Simulation summary

[PBE] Gd6 S11 (P2): cell volume (Z = 1) = 371.3 Å³
[r2SCAN+rVV10] Br6 Fe1 Ir1 (P-31c): conventional cell volume = 424.2 Å³, number of atoms in the cell = 16
[r2SCAN] Al2 Si1 Th1 (P-3m1): unit-cell volume = 176.0 Å³, number of formula units Z = 2
[HSE06] B1 Ga3 P4 (Pmm2): conventional cell volume = 142.7 Å³, number of atoms in the cell = 8
[r2SCAN] C1 S5 Sc6 (C2/m): unit-cell volume (Z = 2) = 407.8 Å³
[PET-OMat-S (machine-learned potential)] Ag1 Al2 Cu3 Mo2 (P4mm): conventional cell volume (Z = 1) = 113.8 Å³, volume per atom = 14.23 Å³
[PET-OMat-S (machine-learned potential)] Ag1 Al1 (Fd-3m): unit cell volume = 277.4 Å³, number of atoms in the cell = 16
[r2SCAN+rVV10] Cd1 I4 Mn1 (C2/m): cell volume = 416.9 Å³, number of formula units Z = 2
[vdW-DF-cx] ReSeS (C2/c): cell volume V = 942.2 Å³, number of atoms in the cell = 48
[HSE06] Al1 B2 O6 Y1 (R-3): unit cell volume (hexagonal axes, Z = 3) = 291.4 Å³
[LDA] Ir1 Pd1 (P-3m1): unit cell volume (6 atoms) = 83.77 Å³, volume per atom = 13.96 Å³
[r2SCAN] Cu1 Fe1 Rh6 (P4/mmm): volume of the conventional unit cell (Z = 1) = 107.2 Å³